DFT results

tetragonal F8 La1 Na2 Sr1 [I-4m2] by HSE06 hybrid DFT -> calculated gap of one spin 9.47 eV
TlAgMnBr5 [C2/c] by HSE06 hybrid DFT -> calculated gap of one spin 3.95 eV
LiTl3Mn2Cl9 [P-3m1] by HSE06 hybrid DFT -> calculated gap of one spin 5.01 eV
cubic Cr1 Se4 Tl3 [I-43m] by HSE06 hybrid DFT -> calculated gap of one spin 2.40 eV
Ca3Ag(CO3)4 [C2] by HSE06 hybrid DFT -> calculated gap of one spin 5.71 eV
triclinic Al2 O15 Ti7 [P-1] by HSE06 hybrid DFT -> calculated gap of one spin 1.23 eV
rhombohedral Cd1 Cs2 O12 U3 [R-3m] by HSE06 hybrid DFT -> calculated gap of one spin 4.03 eV
trigonal Mg1 O6 Pt2 [P-31m] by HSE06 hybrid DFT -> calculated gap of one spin 3.71 eV
monoclinic Cr1 O4 W1 [P2_1/c] by HSE06 hybrid DFT -> calculated gap of one spin 3.27 eV
orthorhombic Eu2 O7 Sb1 Ti1 [Ima2] by HSE06 hybrid DFT -> calculated gap of one spin 4.41 eV